DFT results

formula, space group, case, method, remark, result
Ba3RhZn2, Pnma, -, r²SCAN, -, Vzz at the Rh nucleus 4.47 ×10²¹ V/m²; EFG asymmetry parameter η at the Rh site 0.24
I4Mn3O4Sb2, Cmce, -, r2SCAN+U+rVV10, -, magnetic moment 0.00 μB per atom
Sr2La3CuFe4O15, R-3m, -, r2SCAN+U, -, μ_Cu -0.84 μB
N2NiO6, Pa-3, -, r2SCAN+U, the magnetic order is undecided, magnetic moment 0.22 μB per atom
CuC2N3, Cmcm, +2% biaxial strain in the (010) plane, r2SCAN+D3(BJ), -, lowest zone-center optical phonon frequency (negative if imaginary) 15.94 cm-1
hexagonal Cl3CsV, -, -, PBEsol+DMFT, not the ground state, maximum long-time d-shell magnetic moment in the paramagnetic phase 2.951 μB; maximum short-time (τ = 0) d-shell moment 3.026 μB
BaF2O5TeW, P21/c, "Sb_Te defect, at the allowed chemical potentials that minimize its formation energy", r2SCAN with HSE06 band edges, -, formation energy at the VBM for charge state +1 -1.32 eV; formation energy at the VBM for charge state -1 3.00 eV
Gd3In5, Cmcm, -, r²SCAN, -, Gd 5d PDOS at EF (states/eV/Gd atom) 0.79; Gd 4f PDOS at EF (states/eV/Gd atom) 0.040; In 5s PDOS at EF (states/eV/In atom) 0.034; In 5p PDOS at EF (states/eV/In atom) 0.29